DFT results

When Mg3(PO4)2·8H2O [C2/m] is calculated with DFT-HSE06, the calculated band gap is 7.08 eV.
When FrBeCl3 [#12] is calculated with DFT-HSE06, the calculated band gap is 6.97 eV.
We ran DFT-HSE06 on Rb4U3Si4O17 [#12] and found that its calculated band gap is 2.50 eV.
We ran DFT-HSE06 on In4SeS5 [P3m1] and found that its calculated band gap is 1.25 eV.